DFT results

At the HSE06 + SOC level, holes in the valence band of Cu2MgSiTe3S (#8) shows a 600 K Seebeck coefficient when doped to 1e+18 carriers per cubic centimeter of 565 uV/K, a 600 K Seebeck coefficient when doped to 1e+19 carriers per cubic centimeter of 372 uV/K, a 600 K Seebeck coefficient when doped to 1e+20 carriers per cubic centimeter of 208 uV/K and a 600 K Seebeck coefficient when doped to 1e+21 carriers per cubic centimeter of 100 uV/K.
At the r2SCAN+rVV10 level, β-KBiS$_{2}$(10$\bar{1}$4)/hexagonal WSe$_{2}$(0001) shows an ideal work of separation of 0.344 J m⁻², a minimum interfacial distance of 3.47 angstrom and an interfacial dipole of -0.215 eV.
At the r2SCAN+U+rVV10 level, trigonal Ti$_{3}$PoCl$_{7}$ (P3m1, trigonal) shows a site-averaged Ti spin moment (incl. induced contributions) of 1 Bohr magnetons.
According to r2SCAN + SOC, hexagonal LiPrGe (P$\bar{6}$2m, hexagonal) (remark: The undoped crystal's own electrons and holes change the coefficient by 10 μV/K or more up to 10²⁰ per cm³ at 300 K, up to 10²⁰ at 600 K and up to 10²¹ at 900 K, and the second set's often at heavier doping and lower temperature too. Those values, of which some even have their sign reversed, hang on the overlap, and on giving electrons and holes the same relaxation time. r2SCAN can close a real gap. In the DFT code and without spin-orbit coupling, HSE06 gives these bands no gap) has an a-axis Seebeck coefficient α$_{a}$ (undoped, T = 300 K) of -18 uV/K, an a-axis Seebeck coefficient α$_{a}$ (undoped, T = 600 K) of -16 uV/K, an a-axis Seebeck coefficient α$_{a}$ (undoped, T = 900 K) of -4 uV/K, an intrinsic c-axis thermopower at 300 K of -56 uV/K, an intrinsic c-axis thermopower at 600 K of -47 uV/K and an intrinsic c-axis thermopower at 900 K of -37 uV/K.
According to PET-OMat-S+D3(BJ) (machine-learned potential), Al4P2AsSb (Amm2) (-0.75% biaxial strain in the (001) plane) has a mean atomic volume of 22.7 Å^3/atom.
According to r2SCAN+rVV10, fcc Au(111)/cubic BeS(100), lattice match 2 (remark: this method failed a lab check: work of separation) has an ideal work of separation of 0.951 J m⁻².
According to r2SCAN+rVV10 with HSE06 band edges, Br vacancy in Cs2RbGe2Br7 (C2/m) (site 2b at 0 0.5 0, in equilibrium with the phases into which the crystal would decompose) (remark: further charges may be stable) has a formation energy (charge +1, Fermi level at VBM) of 0.28 eV, a formation energy (charge 0, Fermi level at VBM) of 1.32 eV and a formation energy (charge -1, Fermi level at VBM) of 2.38 eV.
At the r2SCAN+rVV10 level, the 119Sn Mössbauer parameters of trigonal Cs$_{3}$Pb$_{2}$SnCl$_{9}$ (P$\bar{3}$m1, trigonal) shows a Sn Mössbauer isomer shift with respect to CaSnO$_{3}$ or SnO$_{2}$ of 4.25 mm/s, a nuclear quadrupole splitting of Sn of -0.01 mm/s, an EFG tensor eigenvalue V$_{zz}$ for Sn of 0.074 ×10²¹ V/m² and a Sn-site field-gradient asymmetry parameter of 0.00.
According to r2SCAN+rVV10, orthorhombic EuBi$_{3}$O$_{4}$Cl$_{4}$ (Pmm2, orthorhombic) has a net magnetization of 0.32 T.
According to r2SCAN+rVV10, orthorhombic UO$_{2}$At (Cmcm, orthorhombic) has a magnetic moment of 0.00 μB per atom.
According to r2SCAN, hexagonal Li$_{6}$Pd$_{5}$As (P$\bar{6}$2m, hexagonal) has a crystal density of 6.45 g/cm3, an E$_{hull}$ (compound itself excluded from the hull) of 75 meV atom⁻¹, an E$_{coh}$ of 3.18 eV per atom and an electronic DOS g(E$_{F}$) of 0.31 per eV per atom.
According to r2SCAN+rVV10, K3Cr2HfSe6 (C2/m) has a PDOS(E$_{F}$) of chromium 3d orbitals per eV per atom of Cr of 1.48, a PDOS(E$_{F}$) of hafnium 5d orbitals per eV per atom of Hf of 0.42 and a PDOS(E$_{F}$) of selenium 4p orbitals per eV per atom of Se of 0.31.
At the HSE06 + SOC level, valence-band holes in β-HfNBr (R$\bar{3}$m, rhombohedral) shows a 300 K Seebeck coefficient when doped to 1e+18 carriers per cubic centimeter of 511 uV/K, a 300 K Seebeck coefficient when doped to 1e+19 carriers per cubic centimeter of 315 uV/K, a 300 K Seebeck coefficient when doped to 1e+20 carriers per cubic centimeter of 134 uV/K and a 300 K Seebeck coefficient when doped to 1e+21 carriers per cubic centimeter of 32 uV/K.
At the r2SCAN level, the (110) surface of HfZrSi2 (Amm2) shows a work function of 4.18 eV.
According to r2SCAN, tetragonal CrMnFe (I4mm, tetragonal) has a PDOS(E$_{F}$) of chromium 3d orbitals per eV per atom of Cr of 0.32, a PDOS(E$_{F}$) of manganese 3d orbitals per eV per atom of Mn of 0.25 and a PDOS(E$_{F}$) of iron 3d orbitals per eV per atom of Fe of 0.48.
According to r2SCAN, monoclinic La$_{3}$CuSn$_{3}$ (C2/m, monoclinic) has a shortest Cu–Sn distance of 2.70 angstrom, a minimum Sn–Sn interatomic distance of 3.05 angstrom and a shortest La–Sn distance of 3.26 angstrom.
At the r2SCAN level, tetragonal Mn$_{6}$GeSi (P4/mmm, tetragonal) shows a net magnetization of 0.029 T and a DOS spin polarization at E$_{F}$ of -9 %.
According to r2SCAN with HSE06 band edges, Ta replacing Mo in orthorhombic RbMoO$_{3}$(IO$_{3}$) (Pna2$_{1}$, orthorhombic) has a ZPL of the conduction-band-to-defect transition (initial charge state 0) of 2.28 eV, a reorganisation energy λ for electron capture by a centre of charge 0 of 1.18 eV, a mean phonon energy of the q → q − 1 electron-capture transition with q = 0 of 52 meV, a Huang–Rhys factor (lower bound) for electron capture in the 0 charge state of 22.6, a classical barrier for nonradiative electron capture in the 0 charge state of 0.26 eV and a free-to-bound emission peak (radiative electron capture, initial q = 0) of 1.10 eV.
According to PBEsol, trigonal Cs$_{2}$CoS$_{2}$F (P$\bar{3}$m1, trigonal) (+2.25% [0001] uniaxial strain, lateral dimensions fixed) has an E$_{strained}$ − E$_{unstrained}$ of 3.383 meV atom⁻¹ and an axial stress under uniaxial loading (tensile positive) of 2.246 GPa.
According to r2SCAN, Sc17Ti18N36 (C2/m) has a G of 185 GPa and an E of 445 GPa.
According to r2SCAN, tetragonal Ba$_{2}$Zn$_{4}$Ga$_{3}$Si (P$\bar{4}$m2, tetragonal) has a real part ε$_{1}$ of the complex permittivity for 633 nm light of -0.62 and an ε″(633 nm) of 18.
According to r2SCAN+rVV10, orthorhombic Cs$_{2}$CuNbTe$_{4}$ (Fddd, orthorhombic) has an EFG tensor eigenvalue V$_{zz}$ for Te of 12.4 ×10²¹ V/m² and a Te-site field-gradient asymmetry parameter of 0.42.
According to r2SCAN, Nb3Mn2Co7 (R-3m) has a B$_{0}$ of 157 GPa.
At the r2SCAN + SOC level, n-type conduction in trigonal Sr$_{3}$Hf$_{2}$TiO$_{9}$ (P$\bar{3}$m1, trigonal) shows a maximum S²σ/τ at 300 K for abs(S) ≥ 100 μV/K of 21 ×10¹⁰ W/(m K² s).